MoSCl (F4̄3m)
functional: HSEsol
unit cell volume (48 atoms): 884.6 Å³

RbLiCd3S4 (Cm)
functional: r2SCAN
cell volume V: 450.0 Å³
number of atoms in the cell: 18

CsS2O4 (P21/c)
functional: r2SCAN
unit cell volume (56 atoms): 1144 Å³

LaCoIn2Bi (P4/mmm)
functional: vdW-DF
volume of the unit cell: 140.7 Å³
number of atoms in the cell: 5